r2SCAN gives TaPtAl (F$\bar{4}$3m) (at 300 K) a κ$_{ph}$ of 57 W/m-K, an isotopically pure κ$_{ph}$ of 58 W/m-K, a κ$_{L}$ at 100 nm grain size of 21 W/m-K, a lattice thermal diffusivity (D$_{lat}$) of 27 mm²/s, a C$_{V}$/V of 2.08 MJ/(m³ K) and an anharmonic linewidth/frequency (heat-capacity-weighted, %) of 0.19.

r²SCAN+rVV10 gives C$_{12}$H$_{14}$N$_{4}$O$_{2}$ (P2$_{1}$/c) a N 2p PDOS per atom integrated over occupied states of 3.4 and an occupied N 2p band centre relative to the VBM of -4.70 eV.

r²SCAN+U predicts that Ba$_{2}$CoB$_{6}$O$_{12}$ (R$\bar{3}$) has a stiffness coefficient c$_{11}$ of 182 GPa, a stiffness coefficient c$_{12}$ of 48.9 GPa, a stiffness coefficient c$_{13}$ of 36.6 GPa, a stiffness coefficient c$_{33}$ of 78.6 GPa, a stiffness coefficient c$_{44}$ of 15.2 GPa and a stiffness coefficient c$_{14}$ of -8.4 GPa.

r2SCAN gives RbIrF$_{6}$ (P$\bar{1}$) an E$_{coh}$ with spin-orbit coupling of 3.73 eV per atom.